Calculated properties

- Bi3InSn2Se8 (C2/m), electrons: HSE06 + SOC Seebeck coefficient at 600 K and a carrier concentration of 1e+18 cm⁻³ -103 μV/K, Seebeck coefficient at 600 K and a carrier concentration of 1e+19 cm⁻³ -120 μV/K, Seebeck coefficient at 600 K and a carrier concentration of 1e+20 cm⁻³ -53 μV/K
- Ba6SnNb4O18 (R-3m), interstitial H: r²SCAN with HSE06 band edges donor level (+/0) above Ev 3.98 eV, donor ionization energy (+/0) 0.78 eV
- δ-Sb2Te, inner-shell 3d electrons of Sb atoms, reference: antimony, in space group 166: r2SCAN meta-GGA binding energy relative to the Fermi level 528.43 eV, XPS binding energy shift 0.23 eV, initial-state core-level shift 0.10 eV, screening correction to the initial-state core-level shift 0.13 eV
- PdAl4Ge (I41/amd): r2SCAN meta-GGA lightness in the CIE L*a*b* color space 82, a* coordinate in CIELAB color space 0.00, yellowness (b*) -5, CIELAB chroma C* 5
- ordered Hf0.75Zr0.25Pt3 (#123): r2SCAN meta-GGA volume per atom 16.1 Å³ per atom
- Ca3Mg5 (#65): r2SCAN meta-GGA shear modulus of elasticity 15.5 GPa, modulus of elasticity in tension 39.4 GPa, Poisson ratio 0.27, volumetric mass density 1.73 g/cm3, bulk modulus 28.3 GPa, universal elastic anisotropy (AU) 4.4
- PrNiO3 (#167): r²SCAN+U maximum ρλ over the transport axes 35.2 ×10⁻¹⁶ Ω m², charge-current spin polarization Pj 100 %
- Ca2Au3GaAl4 (P-4m2): r2SCAN meta-GGA Ca 3d PDOS at EF (states/eV/Ca atom) 0.43, Au 5d PDOS at EF (states/eV/Au atom) 0.094, Ga 4s PDOS at EF (states/eV/Ga atom) 0.053, Ga 4p PDOS at EF (states/eV/Ga atom) 0.29, Al 3p PDOS at EF (states/eV/Al atom) 0.47
- MgNbGe (P4/nmm): r2SCAN meta-GGA Nb 4d PDOS at EF (states/eV/Nb atom) 0.67, Ge 4s PDOS at EF (states/eV/Ge atom) 0.026, Ge 4p PDOS at EF (states/eV/Ge atom) 0.34
- B1 TbSb, (110) face, half a plane of TbSb termination above TbSb: r²SCAN+rVV10 directionally averaged tensile surface stress 0.6 N/m
- Ta2BC (#63), (010) face: DFT (PBEsol) surface formation energy 2.40 J/m²
- Nb3Co5B2 (#127): r2SCAN meta-GGA bulk elastic modulus 241 GPa